MnV₂B₄ in Imm2 / SevenNet-0 (machine-learned potential) / mixing energy relative to Mn₃B₄ and V₃B₄ in the Immm structure -15.14 meV/atom